Formula  Symmetry  Functional  Result
GaZn2V  P4/mmm  DFT-PBEsol  unit-cell volume 53.92 Å³; number of formula units Z 1
In2AlGaN4  P3m1  GFN1-xTB (tight binding)  cell volume 119.3 Å³; number of atoms in the cell 8; volume per atom 14.91 Å³
Ag2ReF6  P-3m1  DFT-r2SCAN  cell volume V 117.9 Å³; number of atoms in the cell 9; volume per atom 13.10 Å³
SnOS  P213  DFT (LDA)  conventional cell volume 183.7 Å³; number of formula units Z 4; volume per atom 15.31 Å³
RuCr3Mn4  Pmmm  SevenNet-l3i5 (machine-learned potential)  unit cell volume 95.95 Å³; number of formula units Z 1
ReO3-type tungsten trioxide  -  DFT-PBEsol  cell volume V (4 atoms) 54.93 Å³
PbBa2Ge  C2  PET-OMat-S (machine-learned potential)  unit cell volume (Z = 2) 309.6 Å³; volume per atom 38.70 Å³
IrTaSi2  Pmc21  DFT-HSE06  unit cell volume 115.5 Å³; number of atoms in the cell 8; volume per atom 14.43 Å³
PtNb2Zr  Ama2  DFT-PBEsol  unit-cell volume 282.9 Å³; number of atoms in the cell 16
ZnRh2Ru  I-4m2  DFT-PBEsol  cell volume V 106.9 Å³; number of atoms in the cell 8
Ca6Sb3O2  I4/mmm  r2SCAN+rVV10  unit-cell volume (22 atoms) 548.0 Å³
Al3Ga2As3Sb2  Imm2  r2SCAN+D4  cell volume 500.5 Å³; number of formula units Z 2; volume per atom 25.02 Å³